DFT results

- Sr3In4Al2 (C2/m): r²SCAN unit cell volume (Z = 2) 524.9 Å³
- Rb3Tl2AgBr6 (C2/m): r2SCAN+rVV10 volume of the conventional unit cell (Z = 2) 846.7 Å³
- In3P2As (Imm2): r²SCAN conventional cell volume 319.4 Å³, number of atoms in the cell 12
- ordered Sc2Cd0.5Zn0.5Cu (R-3m): HSE06 volume of the conventional unit cell (hexagonal axes, 24 atoms) 456.4 Å³
- Ba2ZnTe2F2 (P-4m2): PBEsol unit cell volume 180.7 Å³, number of formula units Z 1
- InTi2C (P6_3/mmc): r²SCAN unit cell volume 120.1 Å³, number of atoms in the cell 8, volume per atom 15.01 Å³
- CuLaBaS2Se (Cmcm): PBEsol cell volume 614.5 Å³, number of formula units Z 4, volume per atom 25.60 Å³
- Pb2Ru3Se2 (R-3m): AM05 volume of the unit cell (hexagonal axes) 397.6 Å³, number of atoms in the cell 21, volume per atom 18.93 Å³
- ordered InTe0.5Se0.5 (R3m): PET-OMat-S+D3(BJ) (machine-learned potential) conventional cell volume (hexagonal axes) 385.3 Å³, number of atoms in the cell 12
- GaAlP2 (P-4m2): PBEsol unit cell volume 81.03 Å³, number of formula units Z 1
- TiAlO3I (R-3): r²SCAN unit-cell volume (hexagonal axes) 757.8 Å³, number of atoms in the cell 36
- tetragonal lanthanum oxide fluoride: PET-OMat-S (machine-learned potential) cell volume (Z = 2) 98.05 Å³, volume per atom 16.34 Å³
- Na2Fe2NpO6 (Cm): r2SCAN+U volume of the conventional unit cell 284.7 Å³, number of atoms in the cell 22, volume per atom 12.94 Å³
- Sr3SiO5 (P4/ncc): r²SCAN cell volume V (Z = 4) 521.6 Å³
- Ga4Zn3Mg2 (Fmmm): r²SCAN unit cell volume 616.2 Å³, number of atoms in the cell 36
- Sr4NaSiS4 (C2): r2SCANh conventional cell volume (80 atoms) 2154 Å³, volume per atom 26.92 Å³
- In4CuPt2 (R-3m): PBEsol volume of the conventional unit cell (hexagonal axes, Z = 3) 429.3 Å³
- Ge5Si8C (R3m): SevenNet-0 (machine-learned potential) volume of the conventional unit cell (hexagonal axes) 838.5 Å³, number of atoms in the cell 42
- BiAuMg (P6_3/mmc): r²SCAN unit cell volume 137.4 Å³, number of atoms in the cell 6
- TiZrN2 (P-6m2): PBEsol volume of the unit cell 42.21 Å³, number of formula units Z 1, volume per atom 10.55 Å³
- spinel zinc thiochromite (Fd-3m): PBE cell volume V 1010 Å³, number of atoms in the cell 56, volume per atom 18.04 Å³
- InZn2Hf (P4/mmm): r²SCAN volume of the conventional unit cell (Z = 1) 70.88 Å³, volume per atom 17.72 Å³
- ZrHf3C2N2 (P4/mmm): PBEsol unit cell volume 95.44 Å³, number of formula units Z 1
- SnCu2Y (Fm-3m): r²SCAN unit cell volume 286.1 Å³, number of formula units Z 4